Calculations on LiSr$_{2}$AgSb$_{2}$ in P$\bar{6}$m2 with AM05 yield a unit cell volume of 165.3 Å³ and a number of formula units Z of 1.

With AM05, we obtain for Ti$_{2}$PdSb$_{3}$ in P$\bar{4}$m2 a unit cell volume of 117.8 Å³ and a number of atoms in the cell of 6.

With HSE06+D3, we obtain for PbF$_{3}$ in Pmn2$_{1}$ a unit cell volume of 227.8 Å³, a number of atoms in the cell of 16 and a volume per atom of 14.24 Å³.

With PET-OMat-S (machine-learned potential), we obtain for In$_{3}$AlAs$_{4}$ in Cmmm a unit cell volume of 361.7 Å³ and a number of formula units Z of 2.